Simulation summary

According to DFT (r2SCAN), CsMg3ZnPAs2 (space group Pmm2) has an average ε∞ of 6.926 and a direction-averaged n(0) of 2.632.
At the DFT (r2SCAN) level, VNb2Ti (space group P4/mmm) shows an unscreened free-electron (Drude) plasma energy of 5.42 eV, a minimum unscreened plasma energy over polarizations of 5.34 eV, a lowest plasmon energy ħω_pl of 10.28 eV, an absorptance averaged over the solar spectrum in the opaque limit of 36 %, a daylight transmission at 10 nm thickness of 21 % and a hyperbolic bandwidth of 0.00 eV.
At the PET-OMAD-S (machine-learned potential) level, Al4In2P5As (space group P3m1) shows an E_f of -0.41 eV per atom.
According to r2SCAN+SOC, ZnCo4Hf (space group F-43m) has a local orbital moment on Hf for spin quantisation along the a axis of -0.026 μ_B and a local orbital moment on Co for spin quantisation along the a axis of 0.084 μ_B.
According to DFT (r2SCAN), RhIr2Al8 (space group Immm) has a main component Vzz of the EFG tensor at Rh of -3.17 ×10²¹ V/m².
According to DFT (r2SCAN), PtPd2LiB (space group P-62m) has an E_f of -0.45 eV per atom.
At the DFT (r2SCAN) level, InMnPt2 (space group Pmmn) shows a per-atom electron population of the occupied In(5p) states of 2.4 and an indium 5p band centre (filled states only, Fermi level at zero) of -4.29 eV.
According to DFT (r2SCAN), Pd7AuTe2 (space group I4/mmm) (remark: metallic, and in good metals electrons carry most of the heat) has a Pugh ratio (K/G) of 5.42, a compressional wave velocity of 3.92 km s⁻¹, a shear wave velocity of 1.51 km s⁻¹, a mean acoustic wave velocity of 1.71 km s⁻¹, a Debye temperature of 194 K and a minimum lattice thermal conductivity of 0.56 W/(m·K).
According to r2SCAN+SOC, conduction electrons in IrAsS (space group Pca21) has a Seebeck coefficient at 300 K and a carrier concentration of 1e+18 cm⁻³ of -436 uV/K, a Seebeck coefficient at 300 K and a carrier concentration of 1e+19 cm⁻³ of -243 uV/K, a Seebeck coefficient at 300 K and a carrier concentration of 1e+20 cm⁻³ of -87 uV/K and a Seebeck coefficient at 300 K and a carrier concentration of 1e+21 cm⁻³ of -23 uV/K.
At the r2SCAN+rVV10 level, La2Te2O12S2 (space group P1) shows a total magnetic moment per atom of 0.00 μB/atom.
At the DFT (r2SCAN) level, Sn3RhRu2Mg3 (space group P-62m) shows a hyperbolic bandwidth of 0.00 eV and a mean imaginary part of the interband dielectric function from 800 to 2500 nm of 37.
According to r2SCAN+rVV10, AgBa6P2 (space group P-31m) has a fractional change in magnetic moment per fractional change in volume of -0.74.
At the PET-OMAD-S (machine-learned potential) level, Ba4Si5Ge3 (space group R3) shows a bulk modulus of 49 GPa.
According to DD-RSH-CAM, F vacancy in RbNa2TmF6 (space group R3) (site 9b at 0.01 0.34 0.13) (remark: 4f levels left out) has a (1+/0) defect level above the top of the valence band of 10.53 eV, a donor ionization energy (1+/0) of 2.62 eV, an acceptor ionization energy (0/1−) of 11.40 eV and a (0/1−) defect level below the bottom of the conduction band of 1.75 eV.
According to r2SCAN with HSE06 band edges, the point defect Zr_Sc in ScEr3K4O8 (space group R-3m) (remark: further charges may be stable) has a number of unpaired electrons in the +1 charge state of 0.00 and a number of unpaired electrons in the 0 charge state of 1.
At the r2SCAN+rVV10 level, tetragonal Ba2ZrO4(001) deposited on tetragonal BaTiO3(100) shows an ideal work of separation (W_sep) of 2.93 J/m^2, a closest atomic contact across the interface of 1.96 angstrom and a potential step due to the interface dipole of -3.40 eV.
At the DFT (r2SCAN) level, Cu2Ir3 (space group R-3m) shows a total magnetic moment per atom of 0.00 μB/atom.
According to DFT (r2SCAN), ScCu on ZnTe(110) has an interface energy per unit area of -0.68 J/m^2.
According to DFT (r2SCAN), Ba7PtB6O18 (space group R-3) (600 K) has a lattice thermal conductivity along the a axis of 0.89 W/(m·K), a lattice thermal conductivity along [010] of 0.89 W/(m·K) and a κ_lat (c axis) of 1.0 W/(m·K).
At the r2SCAN+U level, VMoF6 (space group R-3) (at 600 K) shows a κ_lat of 4.7 W/(m·K), a phonon thermal conductivity of the isotopically pure crystal of 4.7 W/(m·K), a lattice thermal conductivity κL for 100 nm grains of 3.9 W/(m·K), a thermal diffusivity due to phonons of 1.6 mm²/s, a CV/V of 2.98 MJ/(m³ K) and a heat-capacity-weighted phonon–phonon linewidth in per cent of frequency of 5.5.
At the DFT (r2SCAN) level, NiTbC2 (space group Amm2) shows an unscreened plasma frequency ωp from the r²SCAN functional of 3.20 eV, a line resistivity at 8 nm linewidth and 300 K (square cross-section, r2SCAN) of 47.2 μΩ·cm, a ρph(77 K) from Ziman's formula with r2SCAN of 9.18 μΩ·cm, a Drude relaxation time at 300 K (r2SCAN) of 7.1 fs, a r2SCAN relative temperature coefficient of the electron-phonon resistivity, d(ln ρ)/dT, at 300 K of 0.404 % per K and a resistivity anisotropy ρ_max/ρ_min of 3.69.
At the DFT (r2SCAN) level, V2TmK3O8 (space group P-3m1) shows an E_f of -2.83 eV per atom.
According to DFT (r2SCAN), Hf2InAl (space group P4/mmm) has a Hf 5d PDOS at EF (states/eV/Hf atom) of 0.91, an In 5s PDOS at EF (states/eV/In atom) of 0.009, an In 5p PDOS at EF (states/eV/In atom) of 0.18 and an Al 3p PDOS at EF (states/eV/Al atom) of 0.22.
According to DFT (r2SCAN), IrMnTiSi (space group F-43m) (300 K) has a 50% thermal conductivity accumulation frequency of 93 cm⁻¹ and a 90% thermal conductivity accumulation frequency of 284 cm⁻¹.